[r2SCAN with HSE06 band edges] La5O2NS4 (C2/m, no. 12), N vacancy (remark: further charges may be stable): (3+/2+) CTL above the VBM = 1.05 eV, (3+/2+) CTL below the CBM = 1.22 eV, (2+/+) CTL above the VBM = 1.98 eV, (2+/+) CTL below the CBM = 0.29 eV
[DD-RSH-CAM] BaSc2Te4 (Pnma, no. 62), K incorporated on the Ba sublattice: (0/-) CTL above the VBM = 0.02 eV, (0/-) CTL below the CBM = 1.14 eV
[r2SCAN+rVV10 with HSE06 band edges] RbDyS2 (R-3m), N on S's site (remark: 4f levels left out): (0/-) CTL above the VBM = 0.83 eV, (0/-) CTL below the CBM = 2.37 eV
[r2SCAN with HSE06 band edges] BaSr2F6 (I4/mmm, no. 139), S incorporated on the F sublattice, 4d site at (0, 0.5, 0.25) (remark: further charges may be stable): (0/-) CTL above the VBM = 4.83 eV, (0/-) CTL below the CBM = 3.84 eV